First-principles data

Lu3Rh2In3 intermetallic (P-62m), partner: Mg(0001), face: (1 1 1)
functional: r2SCAN+rVV10
work of adhesion to Mg(0001) (r2SCAN+rVV10): 1.83 J/m²
Wad/W_coh with Mg(0001) (r²SCAN+rVV10): 1.295